crystal	space group	theory	result
GeCl2	P-3m1	r2SCAN+D4	conventional cell volume 77.73 Å³; number of formula units Z 1; volume per atom 25.91 Å³
Fe3GaC	Pm-3m	PET-OMat-S (machine-learned potential)	unit cell volume 52.27 Å³; number of formula units Z 1